1. LiFeP (space group P4/nmm): Meep, on r2SCAN image contrast of the mask's dense lines 97.6 %, mask-induced best-focus difference between two pitches 5.8 nm